Calculated properties

formula	space group	system	theory	remark	result
Pt3Cd	P4/mmm	lattice fixed to that of Pt3Au	DFT (PBEsol)	-	ρph(300 K) in the ab plane 9.956 μΩ·cm; phonon-limited resistivity along the c axis at 300 K 26.42 μΩ·cm; λep 0.389; mean free path le of conduction electrons at 300 K 7.915 nm
Ba3V6O17(O2)	P1	-	G0W0 from r2SCAN (with r2SCAN's spin-orbit coupling added)	-	computed minimum direct band gap (G0W0+SOC) 4.84 eV; lowest direct bandgap relative to the fundamental bandgap (one-shot GW with spin-orbit interaction) 0.02 eV
BaSrPdGa	R3m	-	r2SCAN+rVV10	-	CIELAB lightness L* 81; CIELAB a* -5; CIELAB b* 10; chroma C* 11
LaMnO4	P2_1/c	-	r2SCAN+U	-	electron DOS effective mass 4.6 m₀; effective density of states in the conduction band at 300 K 2.5e+20 cm⁻³; ΔE to next CB (same spin) 0.00 eV; E_CBM(opposite spin) − E_CBM 0.96 eV; hole mass 1.7 m₀; mdh* 1.9 m₀
K2Pu2ZrSe6	C2/m	-	r2SCAN+rVV10	-	energy separation between the spin-up and spin-down valence band maxima 1.28 eV; CBM offset between the two spin channels 0.47 eV
CuCNS	P63mc	-	mBEEF	doubtful	conduction-band effective mass 0.88 m₀
BaZnMnF7	P2_1/c	-	r2SCAN+U	-	dE_g/dP -28.3 meV/GPa; computed band gap volume deformation potential 1.74 eV; computed slope of the minimum direct gap vs. ln(V/V0) 1.81 eV; logarithmic volume derivative of the magnetic moment 0.08; bulk modulus 61.6 GPa
Y3Cu4Ge4	Immm	-	vdW-DF2	doubtful: it includes the strain energy of another functional's geometry	formation enthalpy -0.46 eV atom⁻¹
MoMnNi14	P4/mmm	-	r2SCAN+SOC	-	magnetic polarization J (spin only) 0.76 T
Sc6In2C	Fm-3m	-	r2SCAN meta-GGA	-	⟨q_Bader⟩(Sc) 1.32 e; ⟨q_Bader⟩(In) -2.41 e; ⟨q_Bader⟩(C) -2.46 e
Mg8PtGa2	C2/m	-	r2SCAN meta-GGA	-	average Bader volume of Mg 7.8 Å³; average Bader volume of Pt 56.6 Å³; average Bader volume of Ga 48.3 Å³
Ni2AgAl3	P4/mmm	-	DFT (PBEsol)	without LO-TO splitting	highest Γ-point phonon frequency 356 cm⁻¹
SrGa2Ge2O8	P2_1/c	substitutional Al impurity at the Ge site, 4e site (0.06, 0.08, 0.74)	r2SCAN with HSE06 band edges	further charges may be stable	full width at half maximum of the emission band at 300 K for electron capture at charge 0 0.72 eV
argutite (germanium oxide)	-	defect pair of a substitutional Sb impurity at the Ge site and a substitutional F impurity at the O site	r2SCAN meta-GGA	-	lowest obtained energy ΔE_min at 3.35 Å defect spacing and charge +2, measured from the closest-pair configuration -0.45 eV; lowest obtained energy ΔE_min at 3.45 Å defect spacing and charge +2, measured from the closest-pair configuration -0.53 eV; lowest obtained energy ΔE_min at 3.93 Å defect spacing and charge +2, measured from the closest-pair configuration -0.51 eV; lowest obtained energy ΔE_min at 4.33 Å defect spacing and charge +2, measured from the closest-pair configuration -0.42 eV; lowest obtained energy ΔE_min at 4.41 Å defect spacing and charge +2, measured from the closest-pair configuration -0.55 eV
Tl3B3S10	P-1	-	r2SCAN meta-GGA	-	elastic stiffness C11 36.5 GPa; elastic stiffness C12 12.7 GPa; elastic stiffness C13 13.7 GPa; elastic stiffness C22 31.5 GPa; elastic stiffness C23 26.7 GPa; elastic stiffness C33 46.3 GPa
TaNbB3	Amm2	+1% uniaxial strain along [010]	r2SCAN meta-GGA	-	computed energy gap 0.00 eV
yttrium monocarbide	C2/m	-	r2SCAN+rVV10	-	E_exf per unit area 107.9 meV Å⁻²; E_exfol/atom 318 meV per atom; monolayer density of states at the Fermi level 0.51 per eV per atom; monolayer work function 3.88 eV; geometric thickness of one layer (without vdW radii) 3.11 angstrom
Al2CS	I-42d	-	derived from AMSET without the carriers' screening of phonons (r2SCAN's bands fitted to HSE06's, with spin-orbit coupling), and from the phonons' Boltzmann equation (r2SCAN+rVV10)	-	p-type zT_max at 900 K with κ_lat extrapolated from 300 K 0.115
LaAgMgTe3	P21/m	-	r2SCAN+SOC	-	valence-band spin splitting 0.00 meV; α (VB spin splitting) 0.00 eV Å; conduction-band spin splitting 0.00 meV; spin-splitting strength α in the conduction band 0.00 eV Å
C5H14Cl2N2O3Pt	P-1	-	r2SCAN+rVV10	-	N 2p electron count per atom (filled states) 3.3; centroid of the occupied N 2p PDOS (E_VBM = 0) -6.90 eV; H 1s electron count per atom (filled states) 0.5; centroid of the occupied H 1s PDOS (E_VBM = 0) -5.72 eV; Pt 5d electron count per atom (filled states) 8.5; centroid of the occupied Pt 5d PDOS (E_VBM = 0) -1.84 eV
ZrMnP2S	C2/m	-	r2SCAN+rVV10	-	total magnetic moment per atom 0.00 μB/atom
Li7TaO6	R3	Zn substituting for Li (site 2 of 3), 1 in 14	DD-RSH-CAM	-	computed widest DOS gap near the Fermi level EF 4.259 eV; computed energy of the lowest unoccupied state relative to the highest occupied state 2.721 eV; net spin magnetisation per cell 1 μ_B; largest on-site spin moment 0.109 μ_B
NiCu	P3m1	-	DFT (PBEsol)	-	mean atomic volume 10.8 Å³ per atom
Na3SnSiO4(BO3)	P2_1/m	-	r2SCAN meta-GGA	-	energy above the hull (EAH) 0.0 meV per atom; crystal binding energy relative to isolated atoms 5.23 eV atom⁻¹; ρ 3.55 g cm⁻³; spin-orbit-corrected formation energy per atom -2.363 eV atom⁻¹
P42/mnm IrO2(100) on Amm2 KNbO3(010)	-	-	r2SCAN+rVV10	this method failed a lab check: work of separation	ideal work of separation 1.83 J m-2
HfIrPdZn	F-43m	-	r2SCAN meta-GGA	-	volume-specific absorption cross-section σ_abs/V of a small sphere in H₂O (400–700 nm) 19 μm²/μm³; volume-specific absorption cross-section σ_abs/V of a small sphere in H₂O (700–1350 nm) 5.9 μm²/μm³
Pd3Au2B	Immm	-	r2SCAN meta-GGA	-	shear modulus G 29.0 GPa; elastic modulus 82.1 GPa; Poisson's ratio 0.41; ρ 13.6 g cm⁻³; bulk modulus 157 GPa; universal elastic anisotropy index 1.6
zinc hexafluorostannate	R-3	conduction electrons	r2SCAN+SOC	-	Seebeck coefficient (1e+18 cm⁻³ doping, 600 K) -505 μV K⁻¹; Seebeck coefficient (1e+19 cm⁻³ doping, 600 K) -309 μV K⁻¹; Seebeck coefficient (1e+20 cm⁻³ doping, 600 K) -132 μV K⁻¹
Cu3NiO(PO4)2	P2_1/c	neutral vacant Ni site, Ni-rich	r2SCAN+U	-	change in net magnetisation 2 μ_B
CeBePuN3	P2_1/m	-	r2SCAN meta-GGA	-	Pu 5f electron count per atom (filled states) 5.0; EF-referenced center of mass of the occupied Pu 5f partial DOS -1.51 eV; N 2p electron count per atom (filled states) 3.9; EF-referenced center of mass of the occupied N 2p partial DOS -3.38 eV
ScAl3C3	P6_3/mmc	conduction electrons	r2SCAN+SOC	The undoped crystal's own electrons and holes change the coefficient by 10 μV/K or more up to 10¹⁹ per cm³ at 600 K and up to 10²⁰ at 900 K, and the second set's often at heavier doping and lower temperature too. Those values hang on the gap, and on giving electrons and holes the same relaxation time. r2SCAN usually makes a gap too narrow. HSE06 gives these bands a gap of 0.74 eV	Seebeck coefficient (1e+19 cm⁻³ doping, 900 K) -144 μV K⁻¹; Seebeck coefficient (1e+20 cm⁻³ doping, 900 K) -250 μV K⁻¹; Seebeck coefficient (1e+21 cm⁻³ doping, 900 K) -103 μV K⁻¹
YHfTaO6	Pna21	(210) surface, against: SiC	r2SCAN meta-GGA	about 0.8 eV more on a face of like energy	semilocal ionisation potential IP = E_vac − EV 6.70 eV; E_vac − E_CBM (semilocal DFT) 1.77 eV